Calculations on intermetallic AuGaAl (No. 216) with r²SCAN yield a density of states at the Fermi level with spin-orbit coupling of 0.27 per eV per atom.
With r²SCAN, we obtain for intermetallic La5Zn4Sn (No. 123) a density of states at the Fermi level with spin-orbit coupling of 0.78 per eV per atom.
With r²SCAN, we obtain for intermetallic Pt2Ga (No. 194) a density of states at the Fermi level with spin-orbit coupling of 0.24 per eV per atom.
Calculations on intermetallic LaPdAuSn (No. 187) with r²SCAN yield a density of states at the Fermi level with spin-orbit coupling of 0.51 per eV per atom.
With r2SCAN+rVV10, we obtain for Y4Bi2AsS (No. 10) a density of states at the Fermi level with spin-orbit coupling of 0.29 per eV per atom.
Calculations on Y5PtGa2 (Pbam) with r²SCAN yield a density of states at the Fermi level with spin-orbit coupling of 0.65 per eV per atom.
With r²SCAN, we obtain for intermetallic Mg5In2Sn2 (No. 12) a density of states at the Fermi level with spin-orbit coupling of 0.36 per eV per atom.
Calculations on the thallium copper americium selenide TlCuAmSe3 (No. 63) with r2SCAN+rVV10 yield a density of states at the Fermi level with spin-orbit coupling of 0.54 per eV per atom.
With r²SCAN, we obtain for intermetallic Ag5Au6Ga (No. 65) a density of states at the Fermi level with spin-orbit coupling of 0.31 per eV per atom.
Calculations on Nb4W3Mn (P4/mmm) with r²SCAN yield a density of states at the Fermi level with spin-orbit coupling of 0.62 per eV per atom and a SOC-corrected cohesive energy of 6.42 eV per atom.
With r2SCAN+rVV10, we obtain for the calcium bismuth nitride Ca9Bi3N2 (No. 164) a density of states at the Fermi level with spin-orbit coupling of 0.23 per eV per atom.
Calculations on the tantalum vanadium boride Ta2VB4 (No. 71) with r²SCAN yield a density of states at the Fermi level with spin-orbit coupling of 0.35 per eV per atom and a SOC-corrected cohesive energy of 7.14 eV per atom.
Calculations on the tantalum chromium silicide TaCrSi (No. 189) with r²SCAN yield a density of states at the Fermi level with spin-orbit coupling of 0.45 per eV per atom and a SOC-corrected cohesive energy of 5.66 eV per atom.
Calculations on the lanthanum copper tin germanide La2Cu2SnGe (No. 187) with r²SCAN yield a density of states at the Fermi level with spin-orbit coupling of 0.25 per eV per atom.
With r²SCAN, we obtain for Ca2AgGa6Sn (P-4m2) a density of states at the Fermi level with spin-orbit coupling of 0.21 per eV per atom.
With r²SCAN, we obtain for Ir5BeGa4 (P4/mmm) a density of states at the Fermi level with spin-orbit coupling of 0.14 per eV per atom.